Calculations on Zn₃Sb₂As₂O₆F₆ (space group Fmm2) with G0W0 with spin-orbit coupling yield a calculated band gap of 6.08 eV.
With r2SCAN, we obtain for La₄ZnSn₃ (space group Pmm2) a states at the Fermi level of 0.54 per eV per atom.
Calculations on Cd₂VO₄ (space group C2/m) with PBEsol yield a transverse speed of sound in a polycrystal of 2.394 km/s and an elastic Debye temperature of 341.5 K.
Calculations on SnIr₂S₅ (space group P2/m) with r²SCAN+rVV10 yield a nearest neighbours (S–S) of 2.24 Å, a nearest neighbours (Ir–S) of 2.32 Å and a nearest neighbours (Sn–S) of 2.39 Å.
Calculations on ilmenite sodium metaantimonate with r2SCAN yield a bulk over shear modulus of 2.03, a longitudinal sound speed of 5.34 km/s, a transverse sound speed of 2.91 km/s, a mean sound speed of 3.25 km/s, a Debye temperature of 412 K and a minimum lattice thermal conductivity of 1.1 W/(m K).
With r²SCAN + spin-orbit coupling, we obtain for electrons in MgNb2O6 (space group C2/m) a Seebeck coefficient at 600 K (doping 1e+18 per cm³) of -822 μV/K, a Seebeck coefficient at 600 K (doping 1e+19 per cm³) of -624 μV/K, a Seebeck coefficient at 600 K (doping 1e+20 per cm³) of -426 μV/K and a Seebeck coefficient at 600 K (doping 1e+21 per cm³) of -230 μV/K.
With BEEF-vdW, we obtain for Zn3GaN4 (space group P-43m) a density of states within about 0.4 eV of the Fermi level of 0.659 states/eV per atom, a shear modulus (Hill average) of 41.70 GPa, a Young's modulus (Hill average) of 113.0 GPa, a highest zone-centre vibration of the computed cell of 583.1 cm⁻¹, an energy of mixing from ZnN and GaN in the F-43m structure of 3.572 meV/atom and a Poisson's ratio (Hill average) of 0.355.
With r2SCAN, we obtain for ZrNb₂Ru₃ (space group Cmmm) a mean Bader basin volume (Zr) of 12.4 Å³, a mean Bader basin volume (Nb) of 13.7 Å³ and a mean Bader basin volume (Ru) of 19.2 Å³.
With r2SCAN, we obtain for Rh₆Zn₅Sb (space group Immm) an interband ε2 (3 eV) of 12 and an interband ε2 (5 eV) of 4.8.
With r2SCAN, we obtain for Zn7Ga12Al (space group R-3) an electrons per atom (filled shells, Al 3p) of 2.5 and a band centre from the Fermi level (filled shells, Al 3p) of -5.12 eV.
With r²SCAN + spin-orbit coupling, we obtain for BiCoTeO₆ (space group P3̄1c) a valence spin splitting of 0.00 meV, a valence spin splitting coefficient α of 0.00 eV Å, a conduction spin splitting of 0.00 meV and a conduction spin splitting coefficient α of 0.00 eV Å.
Calculations on CdGeAs₂ (cadmium germanium diarsenide) (space group P4̄m2) (keeping the ZnGeAs₂ lattice) with HSE06 yield a density of states within about 0.2 eV of the Fermi level of 0.024 states/eV per atom.
Calculations on Se_Te in stannite Cu₂HgSnTe₄ (1/16 substitution) with HISS yield a calculated widest gap near the Fermi level of 0.785 eV and a calculated gap between filled and empty levels of 0.785 eV.
With r²SCAN+rVV10 and r²SCAN, we obtain for Ba(PF₆)₂ (barium hexafluorophosphate) (space group P1) an electron Frohlich coupling of 5.43, an electron polaron binding of 215 meV, a hole Frohlich coupling of 30.7 and a mean longitudinal polar phonon of 36 meV.
Calculations on Y₂MgIr₃Si₄ (space group P4̄m2) with r2SCAN yield a states at Fermi level with spin-orbit coupling of 0.41 per eV per atom and a cohesive energy with spin-orbit coupling of 5.70 eV/atom.
With r2SCAN, we obtain for ScHfW₄ (space group F4̄3m) an interband ε2 (3 eV) of 17 and an interband ε2 (5 eV) of 9.8.
With r²SCAN with HSE06's shift, we obtain for non-crystalline B₂O₃-doped SiO₂ (24.2 mol% B₂O₃) (remark: a learned potential made the glass) a calculated Tauc gap of 8.436 eV and a refractive index at 633 nm of 1.474.
With r2SCAN, we obtain for Bi₂W₃O₁₀(TeO₃)₂ (space group C2/c) (at a temperature of 300 K) a frequency below which heat is carried (50%) of 44 cm-1 and a frequency below which heat is carried (90%) of 343 cm-1.
Calculations on Mg2ZnO3 (space group I4/mmm) (+1.2% uniaxial strain along [110]) with rigid-ion Morse (force field) yield an energy relative to the unstrained cell of 0.955 meV/atom and a uniaxial stress, positive in tension of 2.663 GPa.
Calculations on Heusler ScCu₂In (space group Fm3̄m) ((001)-plane biaxial strain: -1%) with PBEsol yield a lowest optical phonon at the zone centre (negative if imaginary) of 120.4 cm⁻¹.
With r2SCAN, we obtain for RhPdP (space group F-43m) a nearest neighbours (Pd–P) of 2.42 Å and a nearest neighbours (Rh–P) of 2.42 Å.
Calculations on Si_Ga in zincblende gallium mononitride (space group F4̄3m) with the study of a defect (r²SCAN, against HSE06's band edges) yield a defect's formation energy in mid-gap, under the growth that favours it of -0.60 eV.
With r2SCAN, we obtain for Mg₃HgO₄ (space group Cmmm) a highest polar longitudinal frequency of 639 cm-1.
With r²SCAN+rVV10 with HSE06 band edges, we obtain for Fm-3m KCl(100) on F-43m ZnTe(100) a valence offset (film less substrate) of -3.28 eV and a conduction offset (film less substrate) of 1.28 eV.